DFT-HSE06 predicts that K2NiF4-type Ca2GeO4 has a unit cell volume of 163.4 Å³, a number of atoms in the cell of 14 and a volume per atom of 11.67 Å³.
optB86b-vdW predicts that ZrNbRu2 (space group #123) has a unit cell volume (4 atoms) of 65.86 Å³ and a volume per atom of 16.46 Å³.
DFT-r2SCAN predicts that Ga3AsSb2 (space group Imm2) has a unit cell volume (12 atoms) of 320.9 Å³.
r2SCAN+D3(BJ) predicts that MoTaO4 (space group #10) has a unit cell volume of 77.30 Å³, a number of formula units Z of 1 and a volume per atom of 12.88 Å³.
DFT-r2SCAN predicts that BaSrSi4 (space group C2221) has a unit cell volume of 585.8 Å³ and a number of formula units Z of 4.
DFT-r2SCAN predicts that KScO2 (space group #227) has a unit cell volume (64 atoms) of 860.2 Å³.
DFT-r2SCAN predicts that Ca3Ni3Ga8 (space group #71) has a unit cell volume of 490.0 Å³ and a number of atoms in the cell of 28.
DFT-r2SCAN predicts that TaPdCuIn (space group #216) has a unit cell volume (16 atoms) of 258.3 Å³ and a volume per atom of 16.14 Å³.
PET-OMAD-S (machine-learned potential) gives Ru2SbAsS2 (space group #4) a unit cell volume of 205.1 Å³, a number of formula units Z of 2 and a volume per atom of 17.09 Å³.
DFT-r2SCAN predicts that LiAgPd2F8 (space group #65) has a unit cell volume of 315.4 Å³ and a number of formula units Z of 2.
r2SCAN+rVV10 predicts that TaAsO5 (space group #129) has a unit cell volume of 177.0 Å³ and a number of atoms in the cell of 14.
DFT-r2SCAN gives YCuO3 (space group #167) a unit cell volume (hexagonal axes, 30 atoms) of 319.3 Å³ and a volume per atom of 10.64 Å³.
rigid-ion Morse (force field) predicts that SrZnSi2O6 (space group #15) has a unit cell volume of 468.5 Å³, a number of atoms in the cell of 40 and a volume per atom of 11.71 Å³.
DFT-r2SCAN gives NaGa2VO6 (space group #15) a unit cell volume of 528.0 Å³ and a number of atoms in the cell of 40.
PBE+D3(BJ) predicts that Ti2S3Te (space group P3m1) has a unit cell volume of 120.1 Å³ and a number of formula units Z of 1.
DFT-r2SCAN gives RbLaTc2O6 (space group #51) a unit cell volume (20 atoms) of 252.4 Å³ and a volume per atom of 12.62 Å³.
r2SCAN+D3(BJ) predicts that Zr3TaSi4Te4 (space group #107) has a unit cell volume (24 atoms) of 527.3 Å³ and a volume per atom of 21.97 Å³.
r2SCAN+U gives CuFe3O6 (space group Ia-3) a unit cell volume (80 atoms) of 821.6 Å³.
DFT-PBEsol gives Ga3Al2As4Sb (space group #160) a unit cell volume (hexagonal axes) of 716.2 Å³, a number of formula units Z of 3 and a volume per atom of 23.87 Å³.
BEEF-vdW predicts that GeSi6C (space group #160) has a unit cell volume (hexagonal axes, Z = 3) of 443.0 Å³.
DFT-PBEsol gives Pb2Hg2SnSe5 (space group #160) a unit cell volume (hexagonal axes, 60 atoms) of 1540 Å³ and a volume per atom of 25.66 Å³.
r2SCAN+rVV10 gives Tl2MnZr2Te6 (space group C2/m) a unit cell volume (Z = 2) of 716.1 Å³ and a volume per atom of 32.55 Å³.
DFT-PBEsol predicts that LiI (space group Pm-3m) has a unit cell volume of 55.28 Å³ and a number of formula units Z of 1.
DFT-r2SCAN predicts that ilmenite LiNbO3 has a unit cell volume (hexagonal axes, 30 atoms) of 334.1 Å³ and a volume per atom of 11.14 Å³.